Calculated properties

r2SCAN meta-GGA gives CaZn2TeO6 (R3) a lowest optical phonon at the zone centre (negative if imaginary) of 92.28 cm⁻¹, a mean electronic relative permittivity of 3.812, a long-wavelength refractive index (mean over directions) of 1.952 and a birefringence (extraordinary less ordinary index) of -0.040.
r²SCAN+rVV10 shifted to the HSE06 gap predicts that Ce1 Rb1 Se3 Sn1 (P2₁/m, no. 11) has a refractive index at long wavelengths of 2.42, an electronic permittivity of 5.86, a refractive index at 589 nm of 2.63, a birefringence at long wavelengths of 0.373, a birefringence at 589 nm of 0.512 and an onset of direct absorption at 1 per μm of 1.71 eV.
r²SCAN+rVV10 predicts that a-GeAsSbTe (atomic ratio Ge:As:Sb:Te = 12:31:22:35) (remark: a learned potential made the glass) has a density of 5.565 g/cm³, a Young's modulus of 25.353 GPa, a mean coordination of 2.833, a mean bond length of 2.688 Å and a formation energy of 0.069 eV/atom.
r2SCAN meta-GGA gives Ca2RhNbO6 (P21/c) an elastic constant (C11) of 278 GPa, an elastic constant (C12) of 170 GPa, an elastic constant (C13) of 98.7 GPa, an elastic constant (C22) of 303 GPa, an elastic constant (C23) of 99.3 GPa and an elastic constant (C33) of 357 GPa.
HSE06 + SOC gives hole carriers in Ca2 Mg1 O3 (Immm, no. 71) a Seebeck coefficient at 900 K (doping 1e+18 per cm³) of 795 μV/K, a Seebeck coefficient at 900 K (doping 1e+19 per cm³) of 597 μV/K, a Seebeck coefficient at 900 K (doping 1e+20 per cm³) of 400 μV/K and a Seebeck coefficient at 900 K (doping 1e+21 per cm³) of 217 μV/K.
phonons alone in r²SCAN, at 300 K predicts that B1 Be12 C5 (P3̄m1, no. 164) (spin-orbit: if heavy) has a phonon-limited resistivity at 300 K in r2SCAN, with any correction for spin-orbit coupling of 23.51 μΩ cm and a mean free path of electrons at 300 K in r2SCAN, with any correction for spin-orbit coupling of 21.0 nm.
r²SCAN+rVV10 predicts that Sr2CdSbP (Cmc21) has an energy above hull of 3 meV/atom, a cohesive energy of 3.37 eV/atom, a density of 4.88 g/cm³ and a formation energy with spin-orbit coupling of -1.061 eV/atom.
r2SCAN meta-GGA gives Ag1 Au1 Cu2 Pd1 (C2/m, no. 12) an electrons per atom (filled shells, Pd 4d) of 9.5, a band centre from the Fermi level (filled shells, Pd 4d) of -2.54 eV, an electrons per atom (filled shells, Cu 3d) of 9.8, a band centre from the Fermi level (filled shells, Cu 3d) of -2.41 eV, an electrons per atom (filled shells, Ag 4d) of 9.8 and a band centre from the Fermi level (filled shells, Ag 4d) of -4.95 eV.
r²SCAN+U with the gap of HSE06, with independent particles gives Fe1 O6 V2 (C2/m, no. 12) a film's extinction coefficient k at 193 nm of 1.30 and a film's refractive index n at 193 nm of 2.26.
r2SCAN meta-GGA predicts that Br1 Cl1 N2 Sr4 (R3̄m, no. 166) has a hole mass (in the ab plane) of 10 m_e and a hole mass (along c) of 48 m_e.
r2SCAN meta-GGA predicts that Ag1 Cu2 Sr1 (R3m, no. 160) has a mean Bader charge (Sr) of 1.37 e, a mean Bader charge (Cu) of -0.35 e and a mean Bader charge (Ag) of -0.66 e.
r2SCAN meta-GGA predicts that Ca2 Ga1 Ir1 O6 (P2₁/c, no. 14) has a bulk over shear modulus of 2.31, a longitudinal sound speed of 6.63 km/s, a transverse sound speed of 3.47 km/s, a mean sound speed of 3.88 km/s, a Debye temperature of 517 K and a minimum lattice thermal conductivity of 1.5 W/(m K).
r²SCAN with HSE06 band edges gives a substitutional N impurity at the O site (N_{O}) in digold trioxide (Fdd2, no. 43) (16b site (0.02, 0.33, 0.13), in equilibrium with the compound's decomposition products) a formation energy with Fermi level in mid gap of 3.39 eV.
r²SCAN+rVV10 shifted to the HSE06 gap predicts that K3Ho2ScTe6 (C2/m) has a refractive index at long wavelengths of 2.50, an electronic permittivity of 6.27, a refractive index at 589 nm of 2.80, a birefringence at long wavelengths of 0.190, a birefringence at 589 nm of 0.345 and an onset of direct absorption at 1 per μm of 2.62 eV.
DFT (PBEsol) gives Pb2Mg2SSe3 (P4mm) (+3% biaxial strain in the (110) plane) a mean electron effective mass of 0.53 electron masses.
TM predicts that the (010) surface plane of Nb1 P1 Ru1 (Pnma, no. 62) (t_film = 3.7 Å) has a density of states within about 0.2 eV of the Fermi level of 0.979 states/eV per atom.
r²SCAN+rVV10 predicts that samarium oxybromide (P4/nmm, no. 129) has a quadrupole coupling size (Br) of 46.4 MHz and a highest NQR line (Br) of 23.2 MHz.
rev-vdW-DF2 predicts that titanium trisulfide (P2₁/m, no. 11) has a formation energy of -1.09 eV per atom.
r2SCAN meta-GGA predicts that lanthanum(III) hypophosphite (P1̄, no. 2) has an elastic constant (C44) of 10.1 GPa, an elastic constant (C55) of 11.6 GPa, an elastic constant (C66) of 14.6 GPa, an elastic constant (C14) of 2.0 GPa, an elastic constant (C15) of -2.3 GPa and an elastic constant (C16) of 0.4 GPa.
r2SCAN meta-GGA predicts that Ca2 Mg2 Y3 (Cmmm, no. 65) has a mean Bader basin volume (Ca) of 26.4 Å³, a mean Bader basin volume (Y) of 29.1 Å³ and a mean Bader basin volume (Mg) of 43.5 Å³.
r²SCAN+U+rVV10 predicts that Br4 In1 Mn1 Na1 (P2₁/m, no. 11) has a nearest neighbours (Mn–Br) of 2.49 Å, a nearest neighbours (Na–Br) of 2.93 Å and a nearest neighbours (In–Br) of 3.14 Å.
r2SCAN meta-GGA predicts that Pt3 Rh1 Sr2 Zn4 (P4̄m2, no. 115) has a unscreened plasma energy of free electrons of 3.79 eV, a least unscreened plasma energy over polarisations of 2.69 eV, a lowest plasmon of 10.58 eV, a plasmonic quality −ε1/ε2 at 633 nm of 0.36, a sunlight absorbed by an opaque piece of 40 % and a daylight through a 10 nm film of 27 %.
DFT (PBEsol) predicts that Ru substituting for Au in purple plague (AuAl2) (Fm-3m) (1 in 8) has a density of states within about 0.4 eV of the Fermi level of 0.354 states/eV per atom.
r²SCAN with HSE06 band edges predicts that a substitutional Y impurity at the Mg site (Y_{Mg}) in rutile magnesium fluoride (P4₂/mnm, no. 136) (growth conditions most conducive to defect formation) (remark: further charges may be stable) has a formation energy with Fermi level in mid gap of -1.11 eV.